DFT-PBEsol run on CsInBiH (P3m1, No. 156) finished: shear modulus (Hill average) = 11.28 GPa, Young's modulus (Hill average) = 28.58 GPa, elastic constant C11 = 49.57 GPa, elastic constant C12 = 18.22 GPa, elastic constant C13 = 11.40 GPa, elastic constant C33 = 21.49 GPa
DFT (LDA) run on Sn3Pt2Se10 (P-3m1, No. 164), (0001)-plane biaxial strain: +2% finished: computed band gap = 0.00 eV